According to PBEsol, Reuss's bound at 300 K, cubic Laves phase Co2Lu has a bulk modulus in the Reuss approximation at room temperature calculated with the PBEsol functional of 133.9 GPa.